FeNiB (space group Ima2) by PBEsol -> unit-cell volume (Z = 4) 104.3 Å³, volume per atom 8.695 Å³
chalcopyrite CdGeAs2 by PBEsol -> cell volume V 399.4 Å³, number of formula units Z 4
Ti8AsP3Sb4 (space group I4/mmm, No. 139) by PBEsol -> unit cell volume 589.8 Å³, number of formula units Z 2, volume per atom 18.43 Å³
FePtBi6 (space group C2/m, No. 12) by PET-OMat-S (machine-learned potential) -> unit-cell volume 931.9 Å³, number of atoms in the cell 32
CdZnTe2 (space group P3m1, No. 156) by PET-OMAD-S (machine-learned potential) -> volume of the conventional unit cell 124.3 Å³, number of formula units Z 1, volume per atom 31.07 Å³
B2AsP (space group P-4m2, No. 115) by mBEEF -> cell volume V (Z = 1) 50.05 Å³
GaSe (space group C2/m) by r2SCAN+rVV10 -> cell volume V 654.0 Å³, number of atoms in the cell 24, volume per atom 27.25 Å³
RuCoSi4 (space group P4/mmm, No. 123) by SevenNet-0 (machine-learned potential) -> unit-cell volume 83.61 Å³, number of formula units Z 1, volume per atom 13.93 Å³
NbNi2Al (space group P4/mmm, No. 123) by LDA -> cell volume V 49.38 Å³, number of atoms in the cell 4, volume per atom 12.35 Å³
NaTl2NpCl6 (space group C2/m, No. 12) by r2SCAN+rVV10 -> unit cell volume (Z = 2) 587.6 Å³, volume per atom 29.38 Å³
beta1-Ni3Si by WC -> volume of the conventional unit cell (Z = 1) 41.60 Å³, volume per atom 10.40 Å³
Nb3SeBr7 (space group P3m1, No. 156) by r2SCAN+rVV10 -> unit cell volume (11 atoms) 283.7 Å³